Calculated properties

r2SCAN meta-GGA predicts that LiAcCd2O4 (space group #63) has an electron effective mass along the c axis of 0.24 m_0, an effective mass of electrons along the crystallographic a axis of 0.26 m_0 and an effective electron mass in the b direction of 0.35 m_0. r2SCAN meta-GGA predicts that NbCuGe (space group #139) has a CIELAB lightness L* of 76, an a* of 0.00, a CIELAB b* (+ yellow, − blue) of 4 and a C* value in CIELAB color space of 4.